Computed values

Task: estimate the HSE result for the Cu_i–C_O center in monoclinic hafnium(IV) oxide (P2_1/c) (remark: the host may rearrange around C_O–Cu_i(+4); a level of C_O–Cu_i may be missing).
Answer: magnetic moment (q = +4) 1 μB

Q: What does HSE give for a F_i center in germanium?
A: The magnetic moment (q = +1) is 0 μB and the magnetic moment (q = -1) is 0 μB.